Simulation summary

Compound	Symmetry	Case	Method	Result
ThNiCd	Cmcm	-	r2SCAN meta-GGA	6d orbital population per Th atom (occupied states) 3.2; DOS-weighted average of E − E$_F$ over occupied Th 6d states -2.42 eV; 5f orbital population per Th atom (occupied states) 0.6; DOS-weighted average of E − E$_F$ over occupied Th 5f states -1.71 eV; 3d orbital population per Ni atom (occupied states) 8.8; DOS-weighted average of E − E$_F$ over occupied Ni 3d states -2.29 eV
SrCaTe$_4$	No. 125	(100) slab, slab thickness = 3.4 Å	HSE06 hybrid DFT	theoretical smallest valence-to-conduction band gap at the same k-point 1.576 eV
LiY3Tl4	R-3m	-	r2SCAN meta-GGA	volume-normalised absorption cross-section of a small spherical particle in water over 400–700 nm 17 μm²/μm³; volume-normalised absorption cross-section of a small spherical particle in water over 700–1350 nm 5.0 μm²/μm³
Cu$_2$BSe$_3$	No. 36	-	r2SCAN meta-GGA	bare Drude plasma energy 2.52 eV; smallest principal value of unscreened ħω_p 2.05 eV; lowest-energy plasmon 18.97 eV; solar-weighted absorptance of an optically thick sample 66 %; T$_{vis}$ of a 10 nm film 86 %; width of the hyperbolic region 0.00 eV
GeAsP	No. 1	-	r2SCAN+rVV10	electron effective mass m* (in-plane) 0.31 mₑ; electron DOS effective mass 0.43 mₑ; effective density of states in the conduction band at 300 K 7e+18 cm⁻³; gap to the next-higher conduction band 1.09 eV; effective hole mass 0.38 mₑ; in-plane effective mass of holes 0.57 mₑ
La$_5$Sn$_3$O	No. 140	(001) slab, terminated by a half-occupied layer of SnO over 2 La	r2SCAN meta-GGA	work function 3.4 eV
La$_2$MnVO$_6$	No. 14	-	r2SCAN+U	enthalpy of formation -3.1 eV atom⁻¹
Y2ZrNbN4	P2/m	-	r2SCAN meta-GGA	enthalpy of formation -1.8 eV atom⁻¹